Calculated properties

Crystal & Space group & Case & Method & Remark & Result \\
\hline
ScFeO3 & R-3c & - & GGA-PBEsol & doubtful: the cell is unstable against strain in DFT & elastic constant C11 181.8 GPa; elastic constant C12 458.1 GPa; elastic constant C13 158.6 GPa; elastic constant C33 245.7 GPa; elastic constant C44 84.02 GPa \\
niobium triselenide & P21/m & - & revPBE & it relaxed far from the starting structure; from a calculation that gave no moduli & elastic constant C11 1.0 GPa; elastic constant C12 1.3 GPa; elastic constant C13 5.2 GPa; elastic constant C33 39.6 GPa; elastic constant C44 20.3 GPa; elastic constant C66 2.7 GPa \\
Li2Ag2SeTe & P-6m2 & - & GGA-PBEsol & doubtful: the cell is unstable against strain in DFT & elastic constant C11 66.97 GPa; elastic constant C12 104.5 GPa; elastic constant C13 28.91 GPa; elastic constant C33 36.78 GPa; elastic constant C44 4.75 GPa \\
β-sodium tetrahydridoborate & P42/nmc & - & r²SCAN & in the model cell's axes, which needn't be the real crystal's & elastic constant C11 46.9 GPa; elastic constant C12 8.1 GPa; elastic constant C33 50.6 GPa; elastic constant C44 10.1 GPa; elastic constant C66 9.5 GPa \\
Mg7Si4O14(OH)2 & C2 & - & HSE06+D3 & in the model cell's axes, which needn't be the real crystal's & elastic constant C11 280 GPa; elastic constant C12 72.7 GPa; elastic constant C13 95.8 GPa; elastic constant C33 303 GPa; elastic constant C44 97.6 GPa; elastic constant C66 91.6 GPa \\
In3Au4Sn & Im-3m & - & PET-OMat-S (machine-learned potential) & - & elastic constant C11 53.24 GPa; elastic constant C12 55.23 GPa; elastic constant C44 -4.81 GPa \\
Re3B & Cmcm & - & revPBE+D3 & from a calculation that gave no moduli & elastic constant C11 634 GPa; elastic constant C12 278 GPa; elastic constant C13 273 GPa; elastic constant C33 605 GPa; elastic constant C44 -36.7 GPa; elastic constant C66 254 GPa \\
Ag5F4Cl & I4/m & - & PET-MAD-S 1.6 (machine-learned potential) & - & elastic constant C11 77.99 GPa; elastic constant C12 64.96 GPa; elastic constant C13 40.88 GPa; elastic constant C33 77.75 GPa; elastic constant C44 -2.88 GPa \\
Ti3Mo2Zn & P4/mmm & - & PET-OMat-S (machine-learned potential) & - & elastic constant C11 179.5 GPa; elastic constant C12 119.3 GPa; elastic constant C13 107.1 GPa; elastic constant C33 161.1 GPa; elastic constant C44 -10.12 GPa \\
VIr3Ga2 & P4/mmm & at 5 GPa & GGA-PBEsol & doubtful & elastic constant C11 502.2 GPa \\
Ba2LaTaS6 & R-3 & - & MACE-MPA-0+D3(BJ) (machine-learned potential) & doubtful: the cell is unstable against strain in DFT & elastic constant C11 94.44 GPa; elastic constant C12 57.80 GPa; elastic constant C13 38.40 GPa; elastic constant C33 74.57 GPa; elastic constant C44 -10.10 GPa \\
Rb2TaMnF6 & Fm-3m & - & GGA-PBEsol & doubtful: the cell is unstable against strain in DFT & elastic constant C11 109.1 GPa; elastic constant C12 47.90 GPa; elastic constant C44 -227.1 GPa \\